DFT results

2H-SZn by PET-OMAD-S (machine-learned potential) => cell volume V (Z = 2) 76.91 Å³
GaSb$_{2}$Te (P4/mmm) by r2SCAN+rVV10 => cell volume (4 atoms) 109.1 Å³, volume per atom 27.27 Å³
Sn (P4/nmm) by PET-OMat-S (machine-learned potential) => unit cell volume 58.77 Å³, number of atoms in the cell 2
CdMg$_{4}$O$_{5}$ (I4/m) by r2SCAN => cell volume 203.4 Å³, number of formula units Z 2
C$_{18}$H$_{16}$N$_{2}$O$_{4}$ (P-1) by rVV10 => unit cell volume 372.6 Å³, number of formula units Z 1, volume per atom 9.314 Å³
NNi$_{3}$Zn (Pm-3m) by MACE-MPA-0 (machine-learned potential) => cell volume 53.47 Å³, number of atoms in the cell 5, volume per atom 10.69 Å³
hexagonal Gd2O3 (P-3m1) by PBEsol => unit cell volume (Z = 1) 69.39 Å³
HfTiBS (P63mc) by HSEsol+SOC => unit-cell volume (Z = 2) 112.9 Å³